formula; space group; case; theory; result
Hf2Se3S; P-3m1; at 600 K; r²SCAN+rVV10; "κ-weighted median phonon group velocity for transport along the least conductive direction 1.2 km s⁻¹; median τph (heat carriers, lowest-κ direction) 40 ps"
BaCo3O6; C2/m; evaluated at temperature T = 300 K; r²SCAN+U; "κ-weighted median phonon group velocity for transport along the least conductive direction 3.0 km s⁻¹; median τph (heat carriers, lowest-κ direction) 21 ps"
PtGeSe4; C2/m; evaluated at temperature T = 300 K; r²SCAN+rVV10; "median vg (heat carriers, highest-κ direction) 2.0 km s⁻¹; median τ of heat-carrying phonons along the κ_max direction 26 ps"
Co4MnS8; C2/m; evaluated at temperature T = 600 K; DFT-r2SCAN; "median vg (heat carriers, highest-κ direction) 2.7 km s⁻¹; median τ of heat-carrying phonons along the κ_max direction 5.1 ps"
SrBiO2Cl; Cmcm; evaluated at temperature T = 300 K; DFT-r2SCAN; "κ-weighted median phonon group velocity for transport along the least conductive direction 1.5 km s⁻¹; median τph (heat carriers, lowest-κ direction) 13 ps"
α-GeS; -; evaluated at temperature T = 600 K; r²SCAN+rVV10; "κ-weighted median phonon group velocity for transport along the least conductive direction 1.5 km s⁻¹; median τph (heat carriers, lowest-κ direction) 11 ps"
layered LiCrO2; R-3m; evaluated at temperature T = 600 K; r²SCAN+U; "median vg (heat carriers, highest-κ direction) 3.9 km s⁻¹; median τ of heat-carrying phonons along the κ_max direction 1.2 ps"
Ba2(BO3)Br; P-3m1; at 300 K; DFT-r2SCAN; "median vg (heat carriers, highest-κ direction) 1.6 km s⁻¹; median τ of heat-carrying phonons along the κ_max direction 9.7 ps"